compound, space group, case, theory, result, experiment
ordered MgS0.8Te0.2, "I-4m2, no. 119", -2% equibiaxial strain in (001), r²SCAN+D3(BJ)-ATM, "wavenumber of the lowest-lying optical phonon at the Brillouin zone centre (negative if imaginary) 49.66 cm-1; orientationally averaged electronic relative permittivity εr,∞ 4.092; n∞ (orientational average) 2.023; ne − no 0.000", -
Ba2CuHgO4, "P4/mmm, no. 123", -, DFT (r2SCAN), pressure derivative of the band gap 4.6 meV/GPa; calculated volume deformation potential of the band gap aV -0.33 eV; calculated logarithmic volume derivative of the minimum direct bandgap -0.17 eV; log-log slope of magnetic moment versus volume 0.13; bulk modulus −V(∂P/∂V) 71.1 GPa, "Ba2CuHgO4 (Hg-1201, P4/mmm): bulk modulus 69.4 GPa (optimally doped)"
FeCo6Ga3, "P21/m, no. 11", -, DFT (r2SCAN), net magnetic moment μ 1.12 μ_B/atom, -
ordered Hg0.5Zn0.5Se, "Pmn21, no. 31", -, DFT (r2SCAN), mean ε∞ 9.10; isotropic average of the static dielectric tensor 15.5; mean polar optical phonon energy 18 meV; mean energy of the phonon modes ⟨Eph⟩ 16 meV, -